First-principles data

orthorhombic Ni₄CeSi (space group Cmmm, #65) was studied in r2SCAN meta-GGA, where its conventional cell volume (12 atoms) equals 162.2 Å³ and its volume per atom equals 13.52 Å³.
Within r2SCAN meta-GGA, trigonal K₂Fe₂O₇B₂ (space group P321, #150) is found to have a conventional cell volume (Z = 3) of 568.6 Å³ and a volume per atom of 14.58 Å³.
rhombohedral Bi₄Te₃ (space group R-3m, #166) was studied in rev-vdW-DF2, where its conventional cell volume (hexagonal axes, Z = 6) equals 1471 Å³.
orthorhombic Ga₂Te₅ (space group Cmc2₁, #36) was studied in r2SCAN+rVV10, where its conventional cell volume equals 906.6 Å³, its number of formula units Z equals 4 and its volume per atom equals 32.38 Å³.
monoclinic AsSeBr (space group P2₁/c, #14) was studied in r2SCAN+rVV10, where its conventional cell volume (Z = 4) equals 352.2 Å³.
orthorhombic Mo₈OsSc₁₅O₄₈ (space group Fmm2, #42) was studied in r2SCAN meta-GGA, where its conventional cell volume equals 3349 Å³ and its number of atoms in the cell equals 288.
Within r2SCAN meta-GGA, orthorhombic IrRuO₄ (space group Cmmm, #65) is found to have a conventional cell volume of 126.4 Å³ and a number of formula units Z of 2.
Ba2Mg4ZnIn3 (space group P-4m2) was studied in r2SCAN meta-GGA, where its conventional cell volume (Z = 1) equals 292.1 Å³ and its volume per atom equals 29.21 Å³.
Ca2YTaF12 (space group C222) was studied in DFT-LDA, where its conventional cell volume equals 395.4 Å³ and its number of formula units Z equals 2.
Within r2SCAN meta-GGA, gamma-Ge3N4 (space group Fd-3m) is found to have a conventional cell volume of 556.2 Å³ and a number of atoms in the cell of 56.
delafossite InAgO₂ (space group R-3m, #166) was studied in r2SCAN meta-GGA, where its conventional cell volume (hexagonal axes) equals 177.0 Å³ and its number of atoms in the cell equals 12.
tetragonal TiZrSr₂O₆ (space group I4/m, #87) was studied in PET-OMAD-S (machine-learned potential), where its conventional cell volume equals 254.0 Å³ and its number of formula units Z equals 2.
monoclinic TiRbKF₄Cl₂ (space group Cm, #8) was studied in PBE0, where its conventional cell volume (18 atoms) equals 385.5 Å³ and its volume per atom equals 21.41 Å³.
Within DFT (PBEsol), Cu2ZnO3 (space group P-3m1) is found to have a conventional cell volume (6 atoms) of 56.13 Å³ and a volume per atom of 9.355 Å³.
orthorhombic GaDy₄SbS₉ (space group Aea2, #41) was studied in r2SCANh, where its conventional cell volume (Z = 8) equals 2624 Å³.
Within r2SCAN+SOC, tetragonal InZn₂Hf₃ (space group P4/mmm, #123) is found to have a conventional cell volume (6 atoms) of 113.1 Å³ and a volume per atom of 18.86 Å³.